Simulation summary

Nb3NiB7 (Cmcm) was studied in r2SCAN, where its interband ε2 at 3 eV equals 12 and its interband ε2 at 5 eV equals 10.

La6Ge3SeS2 (C2/m) was studied in r2SCAN+rVV10, where its unscreened plasma frequency equals 1.31 eV, its rms electron group velocity at EF equals 3.16 ×10⁵ m/s, its figure of merit ρ0λ equals 101 ×10⁻¹⁶ Ω m², its ωp,min equals 1.07 eV, its plasma frequency along the direction where it is highest equals 1.46 eV and its resistivity–mean free path product along the best axis equals 82.2 ×10⁻¹⁶ Ω m².

Cs2NaGdSb2 (Ibam) was studied in HSE06, where its theoretical smallest valence-to-conduction band separation at the same k-point equals 1.74 eV and its theoretical band-gap energy (incl. SOC) equals 1.69 eV.

FePt2Ag (P4/mmm) was studied in r2SCAN, where its logarithmic volume derivative of the magnetic moment equals 0.35 and its bulk modulus −V(∂P/∂V) equals 180 GPa.

Within r2SCAN+rVV10, Pd(AsF6)2 (P-1) is found to have a second-order elastic constant C45 of -5.8 GPa, a second-order elastic constant C46 of 1.3 GPa and a second-order elastic constant C56 of 3.5 GPa.

F-43m SiGe(110) on Pm-3m SrTiO3(110), fit 2 was studied in r2SCAN+rVV10, where its separation work equals 1.44 J m⁻², its minimum atom–atom distance between film and substrate equals 1.67 angstrom and its dipole potential step across the interface equals 1.20 eV.

Within r2SCAN, TlSrRhF6 (Imma) is found to have a NN Rh–F separation of 1.97 angstrom, a NN Sr–F separation of 2.37 angstrom and a NN Tl–F separation of 2.85 angstrom.

the pyrochlore Gd2Sn2O7(110)/cubic TiPtGe(110) heterojunction was studied in r2SCAN+rVV10 with HSE06 band edges (remark: 4f levels left out), where its valence band lineup (Gd2Sn2O7 measured from TiPtGe) equals -3.16 eV and its conduction band lineup (Gd2Sn2O7 measured from TiPtGe) equals -0.11 eV.